Computed values

With DFT-PBEsol, we obtain for Co2Si2TaTi [P21/m] a unit cell volume (Z = 2) of 153.9 Å³.

Calculations on PdS4SeTa2Te [Cm] with PBE+D3(BJ) yield a cell volume V (Z = 2) of 365.2 Å³ and a volume per atom of 20.29 Å³.

With DFT-PBEsol, we obtain for CuNi2Sn [Amm2] a conventional cell volume (Z = 4) of 205.2 Å³.

Calculations on ClCrP [P-6m2] with DFT (LDA) yield a unit cell volume (6 atoms) of 112.8 Å³.